Li2Pd2Se (lithium palladium selenide) [Pn-3m] by r2SCAN -> unit-cell volume 179.4 Å³, number of formula units Z 2
V4Hf2C5 [R-3m] by PET-OMat-S (machine-learned potential) -> unit-cell volume (hexagonal axes, Z = 3) 382.4 Å³
SnHgCu2Te2Se2 [Fmm2] by optPBE-vdW -> unit-cell volume (Z = 4) 925.2 Å³
NbTaCN [R3m] by PET-OMat-S (machine-learned potential) -> unit-cell volume (hexagonal axes, Z = 3) 134.8 Å³, volume per atom 11.24 Å³
Sc2SiSe [R-3m] by PET-OMat-S (machine-learned potential) -> unit-cell volume (hexagonal axes) 248.0 Å³, number of atoms in the cell 12
Zn5Se4Te [Imm2] by PBEsol -> unit-cell volume (20 atoms) 467.8 Å³, volume per atom 23.39 Å³
vacancy-ordered double perovskite Rb2TeBr6 by r2SCAN -> unit-cell volume (36 atoms) 1286 Å³
HfZr3N4 (hafnium zirconium nitride) [P-3m1] by r2SCAN -> unit-cell volume 95.84 Å³, number of formula units Z 1
YNi5Zn7 intermetallic [Imm2] by r2SCAN -> unit-cell volume 349.2 Å³, number of formula units Z 2
LuHfH4 (lutetium hafnium hydride) [P4/mmm] by r2SCAN -> unit-cell volume (6 atoms) 56.34 Å³
LiIrS2 [P-3m1] by LDA -> unit-cell volume (Z = 1) 60.33 Å³
In3AlSb4 [P3m1] by PBEsol -> unit-cell volume 265.6 Å³, number of formula units Z 1
Cd2HgMnS4 (cadmium mercury manganese sulfide) [R3m] by PBEsol (remark: not the ground state) -> unit-cell volume (hexagonal axes) 572.8 Å³, number of formula units Z 3, volume per atom 23.87 Å³
HfTi2Cr3Ge3 (hafnium titanium chromium germanide) [Amm2] by PBEsol -> unit-cell volume 262.4 Å³, number of formula units Z 2
ScSbSe2S [Pm] by r²SCAN+rVV10 -> unit-cell volume (Z = 2) 253.4 Å³
InSr2SbO6 [P21/c] by r2SCAN -> unit-cell volume (Z = 2) 267.6 Å³
CaPd5 intermetallic [P6/mmm] by PBEsol -> unit-cell volume 104.9 Å³, number of formula units Z 1
FeK2GeTe4 [C2] by r2SCAN -> unit-cell volume 585.3 Å³, number of atoms in the cell 16
Hf4PdC3 (hafnium palladium carbide) [P63/mmc] by r²SCAN+rVV10 -> unit-cell volume (Z = 2) 223.5 Å³, volume per atom 13.97 Å³
GaBNP [P3m1] by r2SCAN -> unit-cell volume 47.16 Å³, number of formula units Z 1
BiSbNb2Cl16 [C2] by PET-OMat-S+D3(BJ) (machine-learned potential) -> unit-cell volume 1156 Å³, number of formula units Z 2
WCo3Si4 [R3] by PBEsol -> unit-cell volume (hexagonal axes, 24 atoms) 282.7 Å³
InGaAl3Sb5 (indium gallium aluminum antimonide) [Imm2] by PET-OMat-S (machine-learned potential) -> unit-cell volume 627.3 Å³, number of formula units Z 2
Sc2WMn6 intermetallic [I41/amd] by PBEsol -> unit-cell volume 464.4 Å³, number of formula units Z 4, volume per atom 12.90 Å³